Computed values

HSE06+D3 predicts that orthorhombic Cu2ZnGeSe2S2 (space group #31) has a unit cell volume (16 atoms) of 313.4 Å³.
optB88-vdW predicts that La2CoNiC (space group P4/mmm) has a cell volume (Z = 1) of 99.28 Å³ and a volume per atom of 19.86 Å³.
DFT-PBEsol gives tetragonal AgPdCuSn (space group #119) a cell volume V of 126.5 Å³, a number of formula units Z of 2 and a volume per atom of 15.81 Å³.
DFT-PBE gives Ta3N4 (space group Pm-3m) a unit cell volume (7 atoms) of 79.31 Å³.
DFT-r2SCAN predicts that tetragonal CsRb3Pt2Cl12 (space group #115) has a cell volume V of 511.9 Å³ and a number of formula units Z of 1.
rev-vdW-DF2 gives K2TiN2 (space group P-3m1) a volume of the conventional unit cell (Z = 1) of 90.78 Å³ and a volume per atom of 18.16 Å³.
r2SCAN+rVV10 gives TbAlGe2O7 (space group P21/c) a unit cell volume (Z = 4) of 510.0 Å³.
optB88-vdW predicts that TiPdSi (space group P63mc) has a unit cell volume (6 atoms) of 92.42 Å³ and a volume per atom of 15.40 Å³.
r2SCAN+rVV10 gives tetragonal calcium peroxide (CaO2) (space group #139) a cell volume (6 atoms) of 70.68 Å³.
DFT-PBEsol predicts that orthorhombic NaAcPb2S4 (space group #67) has a unit cell volume (Z = 4) of 833.1 Å³ and a volume per atom of 26.03 Å³.
r2SCAN+rVV10 gives triclinic CsAgSn15Te15 (space group #1) a cell volume (32 atoms) of 1036 Å³ and a volume per atom of 32.39 Å³.
DFT-PBEsol gives tetragonal LaIn2HgSi (space group #107) a volume of the conventional unit cell of 240.3 Å³, a number of formula units Z of 2 and a volume per atom of 24.03 Å³.